Compound; Symmetry; Method; Result
Mn3HF5; Pmn2_1; r2SCAN; "unit cell volume 224.5 Å³; number of atoms in the cell 18; volume per atom 12.47 Å³"
Er-123 (Cu3ErBa2O7); -; r2SCAN; "unit-cell volume 170.6 Å³; number of formula units Z 1"
In4PN3; P-43m; PET-OMAD-S (machine-learned potential); "unit cell volume 141.6 Å³; number of atoms in the cell 8"
wurtzite HgTe; P63mc; PET-OMAD-S (machine-learned potential); "unit cell volume 138.4 Å³; number of atoms in the cell 4"